amorphous In69Ga31 oxide was studied in r2SCAN with HSE06's shift (remark: a learned potential made the glass), where its n(633 nm) equals 2.068.
Within DFT-r2SCAN, B4 Ga8 O18 (Cm) (remark: signs depend on the cell's orientation) is found to have a piezoelectric matrix element e31 (stress-charge form) of 0.00 C/m2, a piezoelectric matrix element e32 (stress-charge form) of -0.02 C/m2, a piezoelectric matrix element e33 (stress-charge form) of -0.11 C/m2 and a piezoelectric matrix element e35 (stress-charge form) of 0.24 C/m2.
ErPt5 (P6/mmm) was studied in WC, where its calculated band gap Eg equals 0.00 eV.
C₉H₈BrN₃O (P1̄) was studied in r2SCAN+rVV10 shifted to the HSE06 gap, where its refractive index n (λ → ∞) equals 1.83, its optical dielectric constant equals 3.36, its refractive index n (λ = 589 nm) equals 1.89, its zero-frequency electronic birefringence Δn(0) equals 0.593, its birefringence Δn at 589 nm equals 0.677 and its constringence equals 19.
Sr2Au4Ge3Bi (P-4m2) was studied in DFT-r2SCAN, where its reflectance at a wavelength of 450 nm equals 49 %, its reflectance at a wavelength of 550 nm equals 47 %, its reflectance at a wavelength of 633 nm equals 47 % and its reflectance at a wavelength of 650 nm equals 48 %.
O6 Rh1 Sr1 Te1 (P3̄1c) was studied in DFT-r2SCAN, where its compression modulus equals 104 GPa.
Within DD-RSH-CAM, the Li_{Hg} defect in Cd1 Hg1 S1 Se1 (R3m) is found to have a (0/−) CTL above the VBM of 0.03 eV and a (0/−) CTL below the CBM of 0.88 eV.
Within r2SCAN+rVV10, S8 Ta3 W1 (Imm2) is found to have a ΔEf of -1.13 eV atom⁻¹.
C₁₃H₁₇NO₃ (P1̄) was studied in r2SCAN+rVV10, where its average atomic basin volume of carbon from Bader analysis equals 8.9 Å^3, its average atomic basin volume of hydrogen from Bader analysis equals 5.9 Å^3, its average atomic basin volume of oxygen from Bader analysis equals 16.9 Å^3 and its average atomic basin volume of nitrogen from Bader analysis equals 12.9 Å^3.
a B1 Fe1 Nb1(202̄1) slab (P6̄2m) was studied in DFT-r2SCAN, where its γ_surf equals 3.16 J/m^2.
Co2 P1 S3 (P2₁) was studied in DFT-r2SCAN, where its elastic stiffness constant C11 equals 333 GPa, its elastic stiffness constant C12 equals 49.0 GPa, its elastic stiffness constant C13 equals 47.1 GPa, its elastic stiffness constant C22 equals 266 GPa, its elastic stiffness constant C23 equals 88.3 GPa and its elastic stiffness constant C33 equals 247 GPa.
Within r2SCAN+rVV10, Mg₂CdBr₆·12H₂O (R3̄) is found to have a convex hull distance ΔE_hull of 0.0 meV per atom, an atomisation energy per atom of 3.52 eV atom⁻¹ and a ρ of 2.65 g/cm³.